- Mg2Cd2TeSe3 [C2]: r²SCAN+rVV10 and r²SCAN (remark: signs depend on the cell's orientation) piezoelectric strain coefficient (d14) -4.7 pC/N, piezoelectric strain coefficient (d16) 6.8 pC/N, piezoelectric strain coefficient (d21) 4.3 pC/N, piezoelectric strain coefficient (d22) -0.9 pC/N, piezoelectric strain coefficient (d23) -3.2 pC/N, piezoelectric strain coefficient (d25) -5.8 pC/N